Compound  Symmetry  Method  Result
MoS3  No. 74  DFT-PBEsol  conventional cell volume (16 atoms) 297.3 Å³; volume per atom 18.58 Å³
PaIr3B2  No. 191  DFT-PBEsol  volume of the conventional unit cell (Z = 1) 79.68 Å³
Ti4VSe8  No. 12  DFT-r2SCAN  cell volume 545.5 Å³; number of formula units Z 2; volume per atom 20.98 Å³
Fe5Rh3  Im-3m  DFT-r2SCAN  cell volume (Z = 2) 208.8 Å³
Sm2In3Sn3  Pmmm  r²SCAN+rVV10  volume of the conventional unit cell (8 atoms) 203.0 Å³; volume per atom 25.38 Å³
Co3GaAl2  No. 123  DFT-HSE06  unit cell volume 67.21 Å³; number of atoms in the cell 6
Ag4TeF2  No. 139  HSE06+D3  cell volume (Z = 2) 337.9 Å³
Fe3In  Pm-3m  optB86b-vdW  conventional cell volume 53.88 Å³; number of atoms in the cell 4
Na2CuAs  Cmcm  SOGGA  volume of the conventional unit cell 326.0 Å³; number of formula units Z 4
La2NiCu  No. 38  DFT-r2SCAN  unit-cell volume 192.7 Å³; number of atoms in the cell 8
ScAuGe  No. 216  PET-OMat-S+D3(BJ) (machine-learned potential)  volume of the unit cell 239.4 Å³; number of atoms in the cell 12
B2AlP2As  No. 156  DFT-PBE  unit-cell volume (Z = 1) 92.17 Å³
Ni3O2(BO3)  Pbam  DFT-r2SCAN  unit-cell volume 323.3 Å³; number of atoms in the cell 36
Hg2TeSe  P-4m2  DFT-PBEsol  conventional cell volume 127.0 Å³; number of atoms in the cell 4
AlTe  No. 160  r²SCAN+rVV10  unit cell volume (hexagonal axes) 376.4 Å³; number of formula units Z 6
Cu2ICl  P-4m2  DFT-PBEsol  cell volume 89.14 Å³; number of atoms in the cell 4